When WY₃B₇ (Cmcm) is calculated with DFT (r2SCAN), the mean Bader charge (Y) is 1.64 e, the mean Bader charge (W) is 0.85 e and the mean Bader charge (B) is -0.82 e. We ran DFT (r2SCAN) on Hg₂Zn₂O₂(SeO₄)₂·H₂O (Pbcm) and found that its mean Bader charge (Hg) is 1.09 e, its mean Bader charge (Zn) is 1.44 e, its mean Bader charge (H) is 0.65 e, its mean Bader charge (Se) is 2.99 e and its mean Bader charge (O) is -1.12 e. We ran r2SCAN+rVV10 on MgLaRbTe₃ (Cmcm) and found that its mean Bader charge (Rb) is 0.81 e, its mean Bader charge (La) is 1.75 e, its mean Bader charge (Mg) is 1.59 e and its mean Bader charge (Te) is -1.38 e. We ran DFT (r2SCAN) on Ti2MoAl (Fm-3m) and found that its mean Bader charge (Ti) is 1.10 e, its mean Bader charge (Mo) is -1.56 e and its mean Bader charge (Al) is -0.63 e. We ran DFT (r2SCAN) on C14 Laves phase Ru₂Tm and found that its mean Bader charge (Tm) is 1.54 e and its mean Bader charge (Ru) is -0.77 e. We ran DFT (r2SCAN) on Pt₂PdYGe₂ (P3̄m1) and found that its mean Bader charge (Y) is 1.88 e, its mean Bader charge (Pd) is -0.15 e, its mean Bader charge (Pt) is -1.19 e and its mean Bader charge (Ge) is 0.33 e. When BiMg₂CaP (P3m1) is calculated with r2SCAN+rVV10, the mean Bader charge (Ca) is 1.44 e, the mean Bader charge (Mg) is 1.57 e, the mean Bader charge (Bi) is -2.22 e and the mean Bader charge (P) is -2.37 e. We ran r2SCAN+U on PbFeP2O7 (P21/c) and found that its mean Bader charge (Pb) is 1.57 e, its mean Bader charge (Fe) is 1.53 e, its mean Bader charge (P) is 3.87 e and its mean Bader charge (O) is -1.55 e. When Ta4VGe3 (I4/mcm) is calculated with DFT (r2SCAN), the mean Bader charge (Ta) is 0.73 e, the mean Bader charge (V) is 0.75 e and the mean Bader charge (Ge) is -1.23 e. When Mg4Pd5Bi (P4/mmm) is calculated with DFT (r2SCAN), the mean Bader charge (Mg) is 1.58 e, the mean Bader charge (Pd) is -1.32 e and the mean Bader charge (Bi) is 0.28 e. When Sn₂InAg₈ (C2/m) is calculated with DFT (r2SCAN), the mean Bader charge (Ag) is -0.12 e, the mean Bader charge (In) is 0.41 e and the mean Bader charge (Sn) is 0.26 e. When Ni₆La₁₂Ge (Im3̄) is calculated with DFT (r2SCAN), the mean Bader charge (La) is 0.88 e, the mean Bader charge (Ni) is -1.37 e and the mean Bader charge (Ge) is -1.93 e. When MnAu6Sn (P4/mmm) is calculated with DFT (r2SCAN), the mean Bader charge (Mn) is 1.10 e, the mean Bader charge (Au) is -0.31 e and the mean Bader charge (Sn) is 0.75 e. When CuNiCa (Imma) is calculated with DFT (r2SCAN), the mean Bader charge (Ca) is 1.26 e, the mean Bader charge (Ni) is -0.70 e and the mean Bader charge (Cu) is -0.56 e. When Cu4Zn8In (I4/mmm) is calculated with DFT (r2SCAN), the mean Bader charge (Cu) is -0.24 e, the mean Bader charge (Zn) is 0.08 e and the mean Bader charge (In) is 0.34 e. We ran r2SCAN+rVV10 on YLa₂Se₃ (P3̄m1) and found that its mean Bader charge (La) is 1.49 e, its mean Bader charge (Y) is 1.75 e and its mean Bader charge (Se) is -1.58 e.